formula, space group, case, method, result
RbGd2CuSe4, Cmcm, at 600 K, r2SCAN+rVV10, cubic-to-harmonic force ratio in percent at classical thermal displacements 30; 4ph percentage of the scattering rate of heat-carrying modes 20; off-diagonal contribution to lattice thermal conductivity in percent 17
monoclinic CuNb2O6, P21/c, at 300 K, r²SCAN, cubic-to-harmonic force ratio in percent at classical thermal displacements 15; 4ph percentage of the scattering rate of heat-carrying modes 11; off-diagonal contribution to lattice thermal conductivity in percent 15
Mn₂AlCr₃S₈, R3̄m, at 300 kelvin, r²SCAN, cubic-to-harmonic force ratio in percent at classical thermal displacements 17; 4ph percentage of the scattering rate of heat-carrying modes 4; off-diagonal contribution to lattice thermal conductivity in percent 2
BaCaCdSb2, Cmc21, at 600 K, r2SCAN+rVV10, cubic-to-harmonic force ratio in percent at classical thermal displacements 28; 4ph percentage of the scattering rate of heat-carrying modes 14; off-diagonal contribution to lattice thermal conductivity in percent 14
NiHfCl6, P-31c, at 600 K, r2SCAN+U+rVV10, cubic-to-harmonic force ratio in percent at classical thermal displacements 27; 4ph percentage of the scattering rate of heat-carrying modes 17; off-diagonal contribution to lattice thermal conductivity in percent 15
MgB₁₂C₂, Imma, at 600 kelvin, r²SCAN, cubic-to-harmonic force ratio in percent at classical thermal displacements 16; 4ph percentage of the scattering rate of heat-carrying modes 10; off-diagonal contribution to lattice thermal conductivity in percent 7
Mg2ZnSe2S, Cmc21, at 600 K, r²SCAN, cubic-to-harmonic force ratio in percent at classical thermal displacements 30; 4ph percentage of the scattering rate of heat-carrying modes 21; off-diagonal contribution to lattice thermal conductivity in percent 4
Ba₄MgSi₂N₆, Fddd, at 300 kelvin, r²SCAN, cubic-to-harmonic force ratio in percent at classical thermal displacements 15; 4ph percentage of the scattering rate of heat-carrying modes 11; off-diagonal contribution to lattice thermal conductivity in percent 11
As2SeS2, P21/c, at 300 K, r2SCAN+rVV10, cubic-to-harmonic force ratio in percent at classical thermal displacements 17; 4ph percentage of the scattering rate of heat-carrying modes 10; off-diagonal contribution to lattice thermal conductivity in percent 7
NiSi, Pmmn, at 300 K, r²SCAN, cubic-to-harmonic force ratio in percent at classical thermal displacements 17; 4ph percentage of the scattering rate of heat-carrying modes 7; off-diagonal contribution to lattice thermal conductivity in percent 1
Sm₃NiAlS₇, P6₃, at 600 kelvin, r²SCAN, cubic-to-harmonic force ratio in percent at classical thermal displacements 25; 4ph percentage of the scattering rate of heat-carrying modes 8; off-diagonal contribution to lattice thermal conductivity in percent 25
BaMn(PO₄)F₂, P2₁/c, at 300 kelvin, r2SCAN+U, cubic-to-harmonic force ratio in percent at classical thermal displacements 15; 4ph percentage of the scattering rate of heat-carrying modes 17; off-diagonal contribution to lattice thermal conductivity in percent 32
Nd₃AgSiS₇, P6₃, at 300 kelvin, r²SCAN, cubic-to-harmonic force ratio in percent at classical thermal displacements 17; 4ph percentage of the scattering rate of heat-carrying modes 7; off-diagonal contribution to lattice thermal conductivity in percent 9
L12 NbRu₃, -, at 300 kelvin, r²SCAN, cubic-to-harmonic force ratio in percent at classical thermal displacements 16; 4ph percentage of the scattering rate of heat-carrying modes 19; off-diagonal contribution to lattice thermal conductivity in percent 1
Sr₅Sb₃F, I4/mcm, at 300 kelvin, r2SCAN+rVV10, cubic-to-harmonic force ratio in percent at classical thermal displacements 18; 4ph percentage of the scattering rate of heat-carrying modes 16; off-diagonal contribution to lattice thermal conductivity in percent 19
LaCuMgS3, P21/m, at 300 K, r²SCAN, cubic-to-harmonic force ratio in percent at classical thermal displacements 20; 4ph percentage of the scattering rate of heat-carrying modes 9; off-diagonal contribution to lattice thermal conductivity in percent 10
Rb₂BiMoO₄(PO₄), Ibca, at 300 kelvin, r²SCAN, cubic-to-harmonic force ratio in percent at classical thermal displacements 14
NiPt2O6, P-31m, at 600 K, r2SCAN+U, cubic-to-harmonic force ratio in percent at classical thermal displacements 18; 4ph percentage of the scattering rate of heat-carrying modes 11; off-diagonal contribution to lattice thermal conductivity in percent 3
Sr₂ZnSbN, P2₁/m, at 300 kelvin, r2SCAN+rVV10, cubic-to-harmonic force ratio in percent at classical thermal displacements 19; 4ph percentage of the scattering rate of heat-carrying modes 8; off-diagonal contribution to lattice thermal conductivity in percent 4
MgZrSe₃, P2₁/m, at 600 kelvin, r2SCAN+rVV10, cubic-to-harmonic force ratio in percent at classical thermal displacements 27; 4ph percentage of the scattering rate of heat-carrying modes 15; off-diagonal contribution to lattice thermal conductivity in percent 19
CuPt₂S₄, P2/m, at 600 kelvin, r²SCAN, cubic-to-harmonic force ratio in percent at classical thermal displacements 20; 4ph percentage of the scattering rate of heat-carrying modes 16; off-diagonal contribution to lattice thermal conductivity in percent 5
SrMgP3O2N5, P21/c, at 300 K, r²SCAN, cubic-to-harmonic force ratio in percent at classical thermal displacements 12; 4ph percentage of the scattering rate of heat-carrying modes 7; off-diagonal contribution to lattice thermal conductivity in percent 15
TlNdSe₂, R3̄m, at 300 kelvin, r2SCAN+rVV10, cubic-to-harmonic force ratio in percent at classical thermal displacements 22; 4ph percentage of the scattering rate of heat-carrying modes 19; off-diagonal contribution to lattice thermal conductivity in percent 5
Ba3Rh2O9, R-3c, at 600 K, r²SCAN, cubic-to-harmonic force ratio in percent at classical thermal displacements 24; 4ph percentage of the scattering rate of heat-carrying modes 17; off-diagonal contribution to lattice thermal conductivity in percent 24
BiZrO₄, P1̄, at 300 kelvin, r²SCAN, cubic-to-harmonic force ratio in percent at classical thermal displacements 14; 4ph percentage of the scattering rate of heat-carrying modes 8; off-diagonal contribution to lattice thermal conductivity in percent 23
HgCdSe2, P3m1, at 300 K, r2SCAN+rVV10, cubic-to-harmonic force ratio in percent at classical thermal displacements 27; 4ph percentage of the scattering rate of heat-carrying modes 48; off-diagonal contribution to lattice thermal conductivity in percent 9
swedenborgite (NaBe₄SbO₇), -, at 300 kelvin, r²SCAN, cubic-to-harmonic force ratio in percent at classical thermal displacements 12; 4ph percentage of the scattering rate of heat-carrying modes 18; off-diagonal contribution to lattice thermal conductivity in percent 2
RhSbSe, P213, at 600 K, r²SCAN, cubic-to-harmonic force ratio in percent at classical thermal displacements 19; 4ph percentage of the scattering rate of heat-carrying modes 7; off-diagonal contribution to lattice thermal conductivity in percent 2
Gd5Y3O12, I212121, at 600 K, r²SCAN, cubic-to-harmonic force ratio in percent at classical thermal displacements 20; 4ph percentage of the scattering rate of heat-carrying modes 4; off-diagonal contribution to lattice thermal conductivity in percent 16
PtSnSe, Pca2₁, at 300 kelvin, r²SCAN, cubic-to-harmonic force ratio in percent at classical thermal displacements 15; 4ph percentage of the scattering rate of heat-carrying modes 3; off-diagonal contribution to lattice thermal conductivity in percent 1
FeIn₂TeO₈, Cmmm, at 300 kelvin, r2SCAN+U, cubic-to-harmonic force ratio in percent at classical thermal displacements 16; 4ph percentage of the scattering rate of heat-carrying modes 7; off-diagonal contribution to lattice thermal conductivity in percent 4
KErO₂, R3̄m, at 600 kelvin, r²SCAN, cubic-to-harmonic force ratio in percent at classical thermal displacements 26; 4ph percentage of the scattering rate of heat-carrying modes 15; off-diagonal contribution to lattice thermal conductivity in percent 5